According to GGA-PBE, Au2MnGeS4 (I-42m) (remark: another spin order may be lower) has a total magnetic moment per formula unit of 4.91 μB.
At the r²SCAN level, LiLaSn2 (Cmcm) shows a magnetic moment per formula unit of 0.00 μB.
At the r²SCAN level, full-Heusler Co2FeSi shows a magnetic moment per formula unit of 5.96 μB.
According to r²SCAN, YS2 (C2/m) has a magnetic moment per formula unit of 0.00 μB.